DFT results

Crystal  Space group  System  Functional  Remark  Result  experiment
LiBe(SO4)F  Cc, monoclinic  -  r2SCAN  -  mass density 2.31 g/cc; cohesive energy 4.83 eV atom⁻¹  -
Ba2ZrSnO6  Fm-3m  -  r2SCAN with independent particles and G0W0's gap, at 230 nm  -  optical birefringence at λ = 230 nm (provided ħω is below the direct bandgap) 0.000; sub-direct-gap refractive index n(230 nm) 2.22  -
K4Li4Te3S  I4mm, tetragonal  -  PBEsol  -  n_e − n_o -0.067  -
Na4WO5  P4/n, tetragonal  -  PBE  -  mass density 4.45 g/cc; cohesive energy 4.80 eV atom⁻¹  -
orthorhombic SnS  Pnma, orthorhombic  -  rev-vdW-DF2  -  exfoliation energy normalised by in-plane area 31.0 meV Å⁻²  -
AlB3N4  P-43m, cubic  -  PBEsol  -  effective mass of electrons 0.40 m_0  -
BeMnF4  I41/amd, tetragonal  double counting: following, kelvin: 600  PBEsol+DMFT at 600 K, paramagnetic  -  paramagnetic bandgap E_g calculated with DMFT 8.2 eV; largest long-time local moment (z component, paramagnetic DMFT) 4.9 μ_B; largest instantaneous local magnetic moment along one axis from DMFT 4.94 μ_B  -
TlBiHg2Te4  P-3m1, trigonal  -  r2SCAN+rVV10  -  mean atomic volume 35.1 Å³/atom  -
Fe3Rh3Si2  P-4m2, tetragonal  -  r2SCAN  -  mass density 8.80 g/cc; formation energy ΔE_cp relative to the most competing phases 51 meV/atom; cohesive energy 5.44 eV atom⁻¹; total density of states (TDOS) at E_F 0.63 per eV per atom  -
MgPtO3  P6322, hexagonal  -  HSE06  -  computed electronic band gap 3.57 eV  -
AuSiP  R3m  -  r2SCAN+rVV10 with independent particles and HSE06's gap, where absorption reaches 1 per μm  by direct transitions alone, 0.20 eV above the indirect gap  E(α = 1 μm⁻¹) 1.58 eV  -
hexagonal GeSb4Te7  -  -1.6% biaxial strain in the (0001) plane  rVV10  -  computed E_g (direct) 0.205 eV  -
Na2FeCl4  Pbam, orthorhombic  -  r2SCAN+U  -  mass density 2.63 g/cc; formation energy ΔE_cp relative to the most competing phases 4 meV/atom  -
CsTl4Cl5  P4/m, tetragonal  -  r2SCAN+rVV10  -  mean atomic volume 28.7 Å³/atom  -
CsHS  P4/nmm, tetragonal  -  the Bethe-Salpeter equation (on r2SCAN's bands)  -  S_1 exciton binding energy (BSE) 0.763 eV; singlet–triplet energy gap ΔE_ST 468.5 meV  -
orthorhombic Ca2Ge  -  -  r2SCAN  -  net spin moment 0.00 Bohr magnetons per atom  -
Sr2FeO3Br  P4/nmm, tetragonal  -  r2SCAN+U+rVV10  -  heat of formation -2.58 eV atom⁻¹  -
Cs3Co2O5  Pm  -  r2SCAN+U  -  mass density 4.59 g/cc; formation energy ΔE_cp relative to the most competing phases 28 meV/atom  -
BaTiO3  Cmc21  -  r2SCAN  -  mass density 5.81 g/cc; formation energy ΔE_cp relative to the most competing phases 6 meV/atom; cohesive energy 6.45 eV atom⁻¹  BaTiO3 (perovskite, P4mm): density = 6.02 g/cm³
Ni3Ag2Ge  P-3  -  r2SCAN+rVV10  -  heat of formation -0.04 eV atom⁻¹  -
rocksalt CaS  -  +1.2% uniaxial strain along [001]  PBE+D3(BJ)  -  m_h* (harmonic average over directions) 0.492 m_0; E(ε) − E(0) 1.321 meV/atom; σ (uniaxial, tension positive) 1.544 GPa  -
Mg5Pd4As3  P-43m, cubic  -  r2SCAN  -  width of the transparency window above the lowest plasmon 0.00 eV; width of the hyperbolic energy window 0.00 eV; chroma 37; CIE 1976 lightness (L*) 81; CIELAB a* -4; b* color value (+ yellow, − blue) 36  -
CeZrN2Se  P3m1, trigonal  -  r2SCAN  -  mass density 6.61 g/cc; formation energy ΔE_cp relative to the most competing phases 45 meV/atom; cohesive energy 6.20 eV atom⁻¹  -
MoWC2  P-3m1, trigonal  -  LDA  -  electronic density of states near the Fermi level (within about 0.2 eV) 0.326 states/eV per atom; average band velocity magnitude at E_F 3.641 10⁵ m/s  -
Li3Ru5Si2  R-3m, rhombohedral  -  r2SCAN  -  mass density 8.04 g/cc; cohesive energy 4.68 eV atom⁻¹; total density of states (TDOS) at E_F 0.94 per eV per atom  -
(001) scheelite-type PbWO4 surface  I41/a, tetragonal  8.9 Å film  PBE  doubtful: it includes the strain energy of another functional's geometry  specific surface energy 0.28 J/m²  -
zinc-blende ZnS  F-43m  +2% biaxial strain in the (001) plane, other dimensions held  PBEsol  -  avg. NN distance r_NN 2.348 Å; shortest S–neighbor distance in the first coordination shell 2.348 Å; largest S–ligand distance in the first coordination shell 2.348 Å  -
hexagonal La2O3  -  at 4 GPa  PET-OMAD-S (machine-learned potential)  doubtful: it relaxed to a cell whose proportions differ from the given one's by over 8%  elastic stiffness coefficient c44 74.21 GPa; Poisson's ratio from the Hill-averaged bulk and shear moduli 0.253; aggregate compressional wave velocity V_P 6.621 km/s; S-wave velocity of the polycrystalline material 3.805 km/s; Debye temperature (elastic) 507.0 K  La2O3 (P-3m1) at ambient pressure: Debye temperature = 433 K
Na2As2Se3S  P1, triclinic  -  r2SCAN  -  mass density 3.82 g/cc; formation energy ΔE_cp relative to the most competing phases 22 meV/atom; cohesive energy 2.96 eV atom⁻¹  -
Li4CaSn4Te7  P21/m, monoclinic  -  r2SCAN+rVV10  -  computed Kane energy at the minimum direct band gap 0.28 eV  -
LiBeP  P63mc, hexagonal  -  LAK  -  heat of formation -0.57 eV atom⁻¹  -
InAl2NAs2  I-4m2, tetragonal  -  PBE  -  isotropic shear modulus μ (Hill approximation) 35.33 GPa; isotropic Young's modulus in the Voigt–Reuss–Hill (VRH) scheme 92.04 GPa; elastic stiffness coefficient c11 135.6 GPa; elastic stiffness coefficient c12 60.73 GPa; elastic stiffness coefficient c13 58.52 GPa; elastic stiffness coefficient c33 89.01 GPa  -